Calculations on CoMnO2 (space group Pna21) with r2SCAN+U yield a magnetization M of 0.5 μ_B/atom.
Calculations on tetragonal Ti2VIn (space group P4/mmm) with DFT (r2SCAN) yield a magnetization M of 0.0 μ_B/atom.
Calculations on orthorhombic PtNi4Zn (space group Cmmm) (ferromagnetically ordered) with r2SCAN-L yield a magnetization M of 0.4 μ_B/atom.
Calculations on orthorhombic LiPr4IrO8 (space group Cmmm) with DFT (r2SCAN) (remark: 4f moments left out) yield a magnetization M of 0.0 μ_B/atom.
Calculations on rhombohedral EuNpO4 (space group R-3m) with DFT (r2SCAN) yield a magnetization M of 1.3 μ_B/atom.
With DFT (r2SCAN), we obtain for monoclinic Na2MnInSe4 (space group P2/m) a magnetization M of 0.5 μ_B/atom.
With DFT (r2SCAN), we obtain for monoclinic Sr2Ag(BO3)2 (space group C2/m) a magnetization M of 0.0 μ_B/atom.
Calculations on BaPtCl5 (space group C2/c) with r2SCAN+rVV10 yield a magnetization M of 0.0 μ_B/atom.
With r2SCAN+rVV10, we obtain for orthorhombic Fe2SiO3Se (space group Cmcm) a magnetization M of 0.0 μ_B/atom.
Calculations on orthorhombic ordered Cs2Mg0.5Zn2.5Te4 (space group I222) with DFT (r2SCAN) yield a magnetization M of 0.0 μ_B/atom.
With DFT (r2SCAN), we obtain for rhombohedral Zr5C3As2 (space group R-3m) a magnetization M of 0.0 μ_B/atom.
With r2SCAN+U, we obtain for monoclinic ZnNiTe3O8 (space group C2) a magnetization M of 0.0 μ_B/atom.
Calculations on orthorhombic Ag2GeTe2Se (space group Imm2) with r2SCAN+rVV10 yield a magnetization M of 0.0 μ_B/atom.
Calculations on monoclinic TaIr3PtAu (space group C2/m) with DFT (r2SCAN) yield a magnetization M of 0.0 μ_B/atom.
Calculations on monoclinic Sn4B2O11 (space group P2/c) with DFT (r2SCAN) yield a magnetization M of 0.0 μ_B/atom.
With DFT (r2SCAN), we obtain for monoclinic Mg2VO4 (space group P21/m) (remark: the magnetic order is undecided) a magnetization M of 0.1 μ_B/atom.
With r2SCAN+U, we obtain for orthorhombic Fr2TiF5 (space group Pmmm) a magnetization M of 0.0 μ_B/atom.
Calculations on Mn3Ir (space group I4/mmm) (-1.2% biaxial strain in the (001) plane) with DFT (r2SCAN) (remark: doubtful) yield a magnetization M of 0.6 μ_B/atom.
Calculations on Ta6WMnFe8Sb8 (space group F-43m) with DFT (r2SCAN) yield a magnetization M of 0.1 μ_B/atom.
Calculations on orthorhombic Fe2Ni3Pd3 (space group Pmmm) with DFT (r2SCAN) yield a magnetization M of 1.3 μ_B/atom.
With DFT (r2SCAN), we obtain for a (0001) film of Ni2Sn3 (about 11 Å thick, with Co for the outermost Ni) a magnetization M of 0.2 μ_B/atom.
Calculations on PaFeC2 (space group P4/nmm) with DFT (r2SCAN) yield a magnetization M of 0.0 μ_B/atom.
Calculations on tetragonal CrPd6Au2 (space group P42/mnm) with DFT (r2SCAN) yield a magnetization M of 0.0 μ_B/atom.
With DFT (r2SCAN), we obtain for monoclinic Cu2AsPO7 (space group Cm) a magnetization M of 0.0 μ_B/atom.